Computed values

Within r²SCAN+DMFT at 600 K with no U on the anions, LiNb8O10 (space group I41/amd) is found to have a weight of the conductivity under 0.5 eV by DMFT, as a share of the bands' of 91 %, a daylight transmittance of a 10 nm film by DMFT of 45.7 %, a solar absorptance of a metal's flat surface by DMFT of 64 %, an absorption coefficient at 633 nm by DMFT of 22.4 per μm, a reflectance at 633 nm by DMFT of 31 % and a paramagnet's gap in DMFT's optics of 0.0 eV.